PBEsol+DMFT at 600 K with a fixed double counting, paramagnetic predicts that TiRe3 in P63/mmc has a gap in the paramagnetic DMFT spectral function of 0.0 eV, a correlation-induced mass enhancement calculated with DMFT of 1.04, a Sommerfeld coefficient γ per formula unit from DMFT of 9.0 mJ/(mol K²), a DMFT instantaneous local magnetic moment of 1.574 μ_B and a DMFT persistent local moment of 0.10 μ_B.

r2SCAN+U and HSE06 gives the lanthanum cobalt titanium oxide La2CoTiO6 in P21/c a static dielectric constant κ of 30.2. When it is measured, the static permittivity is 30 (complex perovskite, at microwave frequency).

HSE06 + spin-orbit coupling gives Bi2Sn5S8 in P-3m1 an intrinsic carrier concentration at 300 K of 2.5e+19 cm⁻³, an intrinsic carrier concentration at 600 K of 5e+19 cm⁻³ and an intrinsic carrier concentration at 900 K of 7.8e+19 cm⁻³.

r²SCAN gives orthorhombic Ca2Si (600 K) a phonon frequency below which 50% of the heat is carried of 64 1/cm and a phonon frequency below which 90% of the heat is carried of 192 1/cm.